DFT results

compound	space group	functional	result
Mo4Rh3Ni3	P3m1	MACE-MPA-0 (machine-learned potential)	conventional cell volume (10 atoms) 140.1 Å³
cubic Ca1 O3 S1 Sr3	Pm-3m	rSCAN	unit cell volume (8 atoms) 156.7 Å³
cubic Hf1 S2	Fd-3m	r2SCAN+rVV10	volume of the conventional unit cell 1087 Å³; number of atoms in the cell 48; volume per atom 22.65 Å³
monoclinic Si3 Ti2 Y2	P21/m	r2SCAN	unit cell volume (Z = 2) 283.1 Å³